ordered Mg0.5Hg0.5S in P-4m2, (1 1 2) surface plane, MgHgS2 termination above MgHgS2, from the bulk band edges by HSE06 hybrid DFT => surface electron affinity χ 4.53 eV
InSiO3 in P-31m, (10-10) surface, ending in 2 O over Si, from the bulk band edges by HSE06 hybrid DFT => surface electron affinity χ 3.93 eV
Mo2Se3Te in C2/m, sheet, 1 layer by r2SCAN meta-GGA (remark: doubtful) => surface electron affinity χ 4.06 eV
Ag2Ga2Te3S in C2, (110) surface, ending in Ag over Te, from the bulk band edges by HSE06 hybrid DFT => surface electron affinity χ 4.08 eV
barium titanium arsenide Ba4TiAs4 in P-43n, (2 1 0) surface plane, BaAs (out of Ba5As) termination above 3 Ba (out of Ba5As), BaAs, BaAs5, Ti, Ba5As (out of Ba5As2) and Ba2As5, from the bulk band edges by r2SCAN+rVV10 => surface electron affinity χ 1.99 eV
KBrO4 in Pnma, (1 0 0) surface plane, O termination above K, from the bulk band edges by r2SCAN meta-GGA => surface electron affinity χ 3.28 eV
Sr2Cu3O4Cl2 in I4/mmm, (103) surface, ending in O2Cl over Sr, from the bulk band edges by r2SCAN meta-GGA => surface electron affinity χ 4.50 eV
Pd(SO4)2 in C2/m, (1 1 0) surface plane, O termination above O and S, from the bulk band edges by HSE06 hybrid DFT => surface electron affinity χ 7.01 eV
ordered Hf0.5Zr0.5O2 in P2_1/c, (1 0 0) surface plane, O termination above Zr, from the bulk band edges by HSE06 hybrid DFT => surface electron affinity χ 2.21 eV
zinc indium gallium selenide ZnInGaSe4 in I-4, (0 0 1) surface plane, half a layer of In termination above 2 Se, from the bulk band edges by HSE06 hybrid DFT => surface electron affinity χ 3.79 eV
anti-Ruddlesden-Popper Ca4Sb2O in I4/mmm, (1 1 0) surface plane, half a layer of Ca termination above Ca2Sb2O, from the bulk band edges by r2SCAN+rVV10 => surface electron affinity χ 1.44 eV
yttrium gallium oxide YGaO3 in C2/c, (1 1 0) surface plane, O termination above Y, from the bulk band edges by HSE06 hybrid DFT => surface electron affinity χ 2.30 eV